Simulation summary

| formula | space group | method | result |
|---|---|---|---|
| (OF2)(PF5)(F2) | P1 | r2SCAN+rVV10 | volume of the conventional unit cell (Z = 1) 156.8 Å³ |
| rhombohedral indium(II) selenide | - | MACE-MPA-0+D3(BJ) (machine-learned potential) | volume of the conventional unit cell (hexagonal axes, 12 atoms) 362.2 Å³ |
| Y6Ni2Zn | Immm, no. 71 | DFT-r2SCAN | volume of the conventional unit cell (Z = 4) 889.9 Å³ |
| PdBi | Cmcm, no. 63 | DFT-r2SCAN | volume of the conventional unit cell 171.9 Å³; number of atoms in the cell 8 |
| CsRbCdFeH6 | P3m1, no. 156 | DFT-r2SCAN | volume of the conventional unit cell 163.2 Å³; number of formula units Z 1 |
| Hf2SiO6 | P312, no. 149 | DFT-r2SCAN | volume of the conventional unit cell 96.93 Å³; number of formula units Z 1 |
| AgBr3 | R-3m, no. 166 | DFT-PBEsol | volume of the conventional unit cell (hexagonal axes) 360.9 Å³; number of formula units Z 3 |
| Li2AuBi | F-43m, no. 216 | DFT-r2SCAN | volume of the conventional unit cell (16 atoms) 306.4 Å³ |
| W2S3Se | P3m1, no. 156 | GFN1-xTB (tight binding) | volume of the conventional unit cell 104.6 Å³; number of formula units Z 1 |
| SrRhPt2Si2 | Cmmm | DFT-r2SCAN | volume of the conventional unit cell (Z = 2) 205.8 Å³; volume per atom 17.15 Å³ |
| BaSrPt4Sn2 | P-6m2 | DFT-r2SCAN | volume of the conventional unit cell 199.3 Å³; number of atoms in the cell 8 |
| tantalum(III) nitride (TaN) | P-62m, no. 189 | DFT (LDA) | volume of the conventional unit cell (Z = 3) 66.02 Å³ |